DFT results

Bi₂Sb₂S₃Te₃ (R3̄m), shear strain of +6.75% between the [11̄00] and [0001] directions by PET-MAD-S 1.6+D3(BJ) (machine-learned potential) (remark: without LO-TO splitting) -> highest Γ-point phonon frequency 248 1/cm
GePb2 (P3m1) by r2SCAN (remark: without LO-TO splitting) -> highest Γ-point phonon frequency 186 1/cm
WO₂(SeO₃) (Cc) by r2SCAN (remark: without LO-TO splitting) -> highest Γ-point phonon frequency 1029 1/cm
Hf2NbVN2 (Pm) by PBEsol (remark: without LO-TO splitting) -> highest Γ-point phonon frequency 592 1/cm